Simulation summary

[PET-OMAD-S (machine-learned potential)] Ti4InSn (space group P-6m2): unit cell volume (6 atoms) = 106.7 Å³
[vdW-DF3-opt1] K6H4ClF (space group C2/m, No. 12): unit cell volume = 530.5 Å³, number of atoms in the cell = 24
[r²SCAN] SrPdCu4 (space group P-6m2, No. 187): unit cell volume (6 atoms) = 97.16 Å³, volume per atom = 16.19 Å³
[HSEsol] LaY3Ru4Pb4Si4 (space group Cm): unit cell volume = 658.2 Å³, number of atoms in the cell = 32, volume per atom = 20.57 Å³
[r2SCAN+rVV10] Hf2Ge2TeSe (space group P4mm): unit cell volume = 123.3 Å³, number of formula units Z = 1
[r2SCAN+rVV10] La3RuBi (space group P63/mmc, No. 194): unit cell volume (Z = 2) = 298.2 Å³
[PBEsol] CrOsO6 (space group P4/mbm, No. 127): unit cell volume = 189.9 Å³, number of formula units Z = 2, volume per atom = 11.87 Å³
[PBEsol] CaGe (space group Cmcm, No. 63): unit cell volume (Z = 4) = 192.3 Å³
[HISS] YI3 (space group P63/m): unit cell volume = 376.7 Å³, number of formula units Z = 2
[PET-OMAD-S (machine-learned potential)] InAl3N4 (space group R3m): unit cell volume (hexagonal axes) = 280.1 Å³, number of formula units Z = 3
[r²SCAN] zinc orthostannate (space group I-42d, No. 122): unit cell volume (28 atoms) = 355.9 Å³, volume per atom = 12.71 Å³
[PBEsol] CdHg6SeS6 (space group Imm2, No. 44): unit cell volume (Z = 2) = 720.4 Å³
[r²SCAN] ZnAlPS (space group R3m, No. 160): unit cell volume (hexagonal axes, Z = 6) = 481.2 Å³, volume per atom = 20.05 Å³
[r2SCAN+rVV10] Ni2Se3 (space group R-3, No. 148): unit cell volume (hexagonal axes, Z = 6) = 511.9 Å³
[PET-OMAD-S (machine-learned potential)] Mg4Pt2GaSi (space group P-6m2, No. 187): unit cell volume (8 atoms) = 137.1 Å³
[r²SCAN] Sc4Ni2InSi4 (space group C2/m, No. 12): unit cell volume (22 atoms) = 362.3 Å³
[PBE] BaCaRu2O6 (space group P4/mmm, No. 123): unit cell volume = 126.3 Å³, number of atoms in the cell = 10
[r²SCAN] Zr5Mn4In (space group P4/mmm): unit cell volume (Z = 1) = 196.9 Å³
[r²SCAN] La6Cu2Zn (space group Immm, No. 71): unit cell volume (Z = 4) = 1071 Å³
[WC] MgZnC2N4 (space group R-3m, No. 166): unit cell volume (hexagonal axes) = 259.0 Å³, number of formula units Z = 3, volume per atom = 10.79 Å³
[LDA] CsMg4PAs2 (space group P4/mmm): unit cell volume = 197.1 Å³, number of formula units Z = 1
[GFN1-xTB (tight binding)] GeSi3 (space group Imm2): unit cell volume = 361.0 Å³, number of formula units Z = 4
[r2SCAN+rVV10] RhAsSe (space group Pna21, No. 33): unit cell volume = 421.7 Å³, number of formula units Z = 8
[PBE] Ta3GeSi5 (space group Cm, No. 8): unit cell volume (Z = 2) = 270.3 Å³
[r²SCAN] Ca2Au15Bi2 (space group R-3m, No. 166): unit cell volume (hexagonal axes, 57 atoms) = 1180 Å³
[r²SCAN] ScNbNi6 (space group P63/mmc, No. 194): unit cell volume = 193.8 Å³, number of atoms in the cell = 16
[PET-OMat-S (machine-learned potential)] manganese metagermanate (space group R3c, No. 161) (remark: not the ground state): unit cell volume (hexagonal axes, Z = 6) = 311.4 Å³
[PBEsol] ThCr2Si2-type BaRu2As2: unit cell volume (10 atoms) = 207.1 Å³, volume per atom = 20.71 Å³
[r²SCAN] BaHfZrOs3PtAl2 (space group Pmmn, No. 59): unit cell volume (Z = 2) = 355.1 Å³
[vdW-DF3-opt1] RuAgZn2 (space group P4/mmm): unit cell volume (Z = 1) = 56.16 Å³
[PBEsol] Cd2PI (space group R3m, No. 160): unit cell volume (hexagonal axes, Z = 3) = 370.4 Å³
[r2SCAN+SOC] ZrGe2CuN (space group P4/mmm, No. 123): unit cell volume = 77.94 Å³, number of formula units Z = 1